According to PET-OMAD-S (machine-learned potential), BaAlGaTe₄ [P4̄2m] has a cell volume V of 472.5 Å³ and a number of atoms in the cell of 14.

According to r²SCAN+rVV10, K2S3O10 [P-1] has a cell volume of 450.6 Å³ and a number of atoms in the cell of 30.

According to PET-OMAD-S (machine-learned potential), Li₃NbTe₄ [P4̄3m] has a volume of the conventional unit cell of 272.9 Å³ and a number of atoms in the cell of 8.

According to DFT (PBEsol), HfV₄C₃ [P6₃/mmc] has a conventional cell volume of 175.0 Å³, a number of atoms in the cell of 16 and a volume per atom of 10.94 Å³.

At the SevenNet-l3i5 (machine-learned potential) level, Mg2PbO4 [Fd-3m] shows a unit cell volume of 697.3 Å³, a number of atoms in the cell of 56 and a volume per atom of 12.45 Å³.

According to DFT (PBEsol), CdHg3S4 [P-43m] has a cell volume V of 202.8 Å³, a number of formula units Z of 1 and a volume per atom of 25.35 Å³.

At the r²SCAN+SOC level, HfW₂N₃ [I4/mmm] shows a unit cell volume of 130.6 Å³ and a number of formula units Z of 2.

According to PET-MAD-S 1.6 (machine-learned potential), KNS3 [R3m] has a cell volume (hexagonal axes) of 370.3 Å³ and a number of atoms in the cell of 15.

According to r2SCAN meta-GGA, K₄Ta₂Se₉ [P2₁/c] has a unit cell volume of 1965 Å³ and a number of atoms in the cell of 60.

At the r2SCAN meta-GGA level, BaPbTi₂O₆ [I4mm] shows a unit-cell volume (Z = 2) of 260.5 Å³.

According to PET-OMAD-S (machine-learned potential), zinc-blende SiGe has a unit cell volume of 169.6 Å³ and a number of atoms in the cell of 8.

According to HSE06 hybrid DFT, Ag3TeSe3Br [R3m] has a volume of the unit cell (hexagonal axes, 24 atoms) of 701.8 Å³.

According to DFT (PBE), KLuZr2O6 [Pmm2] has a unit-cell volume (10 atoms) of 150.6 Å³.

According to HISS, IrNiSi₄ [P4/mmm] has a unit-cell volume of 82.88 Å³ and a number of atoms in the cell of 6.

According to r2SCAN meta-GGA, GaAl₄P₅ [I4̄m2] has a unit cell volume (20 atoms) of 408.7 Å³.

At the r2SCAN meta-GGA level, Bi2SiO5 [Pnma] shows a cell volume V of 460.2 Å³ and a number of atoms in the cell of 32.

According to r2SCAN meta-GGA, AlIrO₄ [P2₁/c] has a volume of the unit cell (12 atoms) of 117.4 Å³.

At the PET-OMat-S (machine-learned potential) level, Y₂Co₂CIn₂ [C2/m] shows a volume of the unit cell of 265.2 Å³, a number of atoms in the cell of 14 and a volume per atom of 18.94 Å³.

At the r2SCAN meta-GGA level, Ca₁₀N₄SeS₃ [P1] shows a conventional cell volume of 376.9 Å³, a number of atoms in the cell of 18 and a volume per atom of 20.94 Å³.

According to r2SCAN meta-GGA, VPbO₂ [R3̄m] has a unit cell volume (hexagonal axes) of 174.0 Å³ and a number of formula units Z of 3.

At the PET-OMAD-S (machine-learned potential) level, B2 LiHg shows a unit-cell volume (2 atoms) of 34.41 Å³.

According to PET-MAD-S 1.6 (machine-learned potential), barium disilicide [P6/mmm] has a volume of the unit cell (Z = 1) of 75.15 Å³.

At the DFT (PBEsol) level, NiSO4 [Cmcm] shows a cell volume (24 atoms) of 251.5 Å³ and a volume per atom of 10.48 Å³.

At the MACE-MPA-0 (machine-learned potential) level, La3TiAl2O9 [P-3m1] shows a unit cell volume of 172.2 Å³, a number of atoms in the cell of 15 and a volume per atom of 11.48 Å³.